| Compound | Space group | System | Functional | Remark | Result | experiment |
|---|---|---|---|---|---|---|
| AuIn3O6 | P-1 | - | DFT (r2SCAN) | without LO-TO splitting | ω_max(Γ) 648 cm^-1 | - |
| Ti4Mn3Au | P4/mmm | - | DFT (r2SCAN) | - | logarithmic derivative of the magnetic moment with respect to volume 6.32; bulk modulus 118 GPa | - |
| Tl4CaPu3O12 | Im-3m | - | r2SCAN+U | - | hull distance 150 meV/atom; density 9.28 g/cm³ | - |
| RuO4 | I-42m | at 6 GPa | PET-OMat-S+D3(BJ) (machine-learned potential) | - | lowest optical phonon frequency at Γ (imaginary shown as negative) 161.0 cm^-1 | - |
| Ti2Se3S | Pm | - | r2SCAN+rVV10 | - | reflectance at 450 nm 28 %; reflectance at 550 nm 36 %; reflectance at 633 nm 50 %; reflectance at 650 nm 51 % | - |
| Zn3(BO3)2 | C2/c | - | DFT (r2SCAN) | - | mean atoms-in-molecules (AIM) charge on Zn 1.37 e; mean atoms-in-molecules (AIM) charge on B 2.42 e; mean atoms-in-molecules (AIM) charge on O -1.49 e | - |
| Hf2Fe2Ir2TlGa | P-4m2 | - | PET-OMat-S (machine-learned potential) | - | bulk modulus 173 GPa | - |
| HfGeTe | P4/nmm | - | r2SCAN+rVV10 | - | heat of formation -0.77 eV/atom | - |
| LaP5 | P2_1/m | neutral missing P atom (v(P)), 2e site (0.56, 0.25, 0.34), under P-rich conditions | DFT (r2SCAN) | - | defect formation enthalpy ΔHf 1.23 eV | - |
| beta-InSe | - | - | r2SCAN+rVV10 | - | heat of formation -0.65 eV/atom | InSe (phase not stated): formation enthalpy = -118 kJ/mol, or -0.6115 eV/atom (298.15 K) |
| SnSe3 | P1 | - | r2SCAN+rVV10 | - | density 5.29 g/cm³; formation energy ΔEcp relative to the most competing phases 19 meV/atom; E_coh 3.21 eV/atom | - |
| GeS2 | I-42d | (101) face, terminated by half a plane of S, with S and Ge beneath | DFT (r2SCAN) | - | filled surface-state position with respect to the VB maximum 0.50 eV; empty surface state depth below EC 0.29 eV; scalar surface stress ½ Tr f (positive if tensile) -0.5 N/m | - |